Simulation summary

At the r2SCAN+U shifted to the HSE06 gap level, TlCoGaO4 [Imma, No. 74] shows a RI at 589 nm (along a) of 2.29, an index of refraction for b-polarized light (589 nm) of 2.28 and a refractive index nc at 589 nm of 2.31.

At the r2SCAN with HSE06 band edges level, a Co_Ga center in Sr5Ga6O14 [P2_1/c, No. 14] (Wyckoff position 4e (0.1, 0.73, 0.74), at the chemical potential limit most favorable to the defect) shows an energy of formation for net charge +2 with the electron chemical potential at the VBM of -1.02 eV, an energy of formation for net charge +1 with the electron chemical potential at the VBM of -1.22 eV, an energy of formation for net charge -1 with the electron chemical potential at the VBM of 3.71 eV and an energy of formation for net charge -2 with the electron chemical potential at the VBM of 9.04 eV.

According to HSE06 + spin-orbit coupling, mobile electrons in Mg2PdO4 [Imma, No. 74] has a (PF/τ)_max (300 K) of 16 ×10¹⁰ W/(m K² s), a (PF/τ)_max (600 K) of 42 ×10¹⁰ W/(m K² s) and a (PF/τ)_max (900 K) of 67 ×10¹⁰ W/(m K² s).

At the r²SCAN level, Ba2Au4GaGe3 [P-4m2] shows a Fermi-level DOS including spin-orbit effects of 0.43 per eV per atom.

According to r2SCAN+rVV10, double perovskite Cs2KTbCl6 has a Tb–Cl nearest-neighbor distance of 2.62 Å, a K–Cl nearest-neighbor distance of 2.92 Å and a Cs–Cl nearest-neighbor distance of 3.93 Å.

According to HSE, SrAg2ZrF8 [Pmmm, No. 47] has a calculated bandgap energy of 4.49 eV.

According to r²SCAN, Pd2Te [Pnma, No. 62] has an enthalpy of formation of -0.31 eV/atom.

At the r²SCAN level, ScAg2Au8 [C2/m, No. 12] shows an elastic stiffness C44 of 50.1 GPa, an elastic stiffness C55 of 25.5 GPa, an elastic stiffness C66 of 42.5 GPa, an elastic stiffness C15 of -8.2 GPa, an elastic stiffness C25 of -2.5 GPa and an elastic stiffness C35 of 9.9 GPa.

At the r²SCAN level, Sc4CoNi2Zn [R-3m] shows a plasma frequency of 2.61 eV, an rms electron group velocity at EF of 2.78 ×10⁵ m/s, a ρ0λ product of 21.2 ×10⁻¹⁶ Ω m², a min. plasma freq. of 2.00 eV, a maximum plasma energy ħω_p of 2.87 eV and a product of bulk resistivity and mean free path (ρ0λ) along the optimal axis of 17.5 ×10⁻¹⁶ Ω m².

According to r²SCAN, Hf2Rh3Sn [P-3m1, No. 164] has an interband part of Im ε(ω) at a photon energy of 3 eV of 13 and an interband part of Im ε(ω) at a photon energy of 5 eV of 17.

According to r²SCAN, Pd3AuO6 [Cmmm, No. 65] has an unscreened Drude ħω_p of 2.19 eV, a smallest principal Drude plasma energy ħω_p of 1.96 eV, a position of the lowest plasmon resonance of 8.62 eV, a solar-weighted absorptance of an optically thick sample of 55 %, a VLT (10 nm film) of 32 % and an energy width ΔE of the hyperbolic window of 0.04 eV.

According to r2SCAN + spin-orbit coupling, valence-band holes in ordered Ba0.5Ca0.5Te2 [P4/nbm, No. 125] (remark: The undoped crystal's own electrons and holes change the coefficient by 10 μV/K or more up to 10¹⁹ per cm³ at 600 K and up to 10¹⁹ at 900 K, and the second set's often at heavier doping and lower temperature too. Those values, of which some even have their sign reversed, hang on the gap, and on giving electrons and holes the same relaxation time. r2SCAN usually makes a gap too narrow. HSE06 gives these bands a gap of 0.80 eV) has a (PF/τ)_max (300 K) of 3.9 ×10¹⁰ W/(m K² s), a (PF/τ)_max (600 K) of 10 ×10¹⁰ W/(m K² s) and a (PF/τ)_max (900 K) of 17 ×10¹⁰ W/(m K² s).

According to r²SCAN, Y2In3Sn [Pmm2, No. 25] has an elastic stiffness C44 of 3.4 GPa, an elastic stiffness C55 of 46.7 GPa and an elastic stiffness C66 of 44.4 GPa.

At the r²SCAN level, CaMgNi2In4 [Amm2, No. 38] shows an interband part of Im ε(ω) at a photon energy of 0.5 eV of 53, an interband part of Im ε(ω) at a photon energy of 0.75 eV of 43, an interband part of Im ε(ω) at a photon energy of 1 eV of 33, an interband part of Im ε(ω) at a photon energy of 1.25 eV of 25, an interband part of Im ε(ω) at a photon energy of 1.5 eV of 20 and an interband part of Im ε(ω) at a photon energy of 2 eV of 20.

At the r2SCAN+rVV10 level, a-ZrO2–La2O3 (76.5 mol% ZrO2, 23.5 mol% La2O3) (remark: a learned potential made the glass; this method failed its lab check; its conductivities tend to be low) shows an Allen-Feldman thermal conductivity at room temperature of 0.837 W/mK and a thermal diffusivity κ/(ρc) at room temperature of 0.365 mm²/s.

According to r²SCAN, Y3Ru [Pnma, No. 62] has an intensity reflection coefficient at 450 nm of 54 %, an intensity reflection coefficient at 550 nm of 53 %, an intensity reflection coefficient at 633 nm of 52 % and an intensity reflection coefficient at 650 nm of 52 %.